Simulation summary

* Li4OsTaO7 (P1, no. 1): r²SCAN volume of the conventional unit cell (Z = 1) 133.5 Å³
* ZrCo2BSi (I4mm, no. 107): DFT-LDA volume of the conventional unit cell 113.0 Å³, number of formula units Z 2
* CaCuGe (P-6m2): DFT-LDA volume of the conventional unit cell 54.56 Å³, number of formula units Z 1
* ZrHfO4 (R-3m, no. 166): SevenNet-l3i5 (machine-learned potential) volume of the conventional unit cell (hexagonal axes) 200.5 Å³, number of formula units Z 3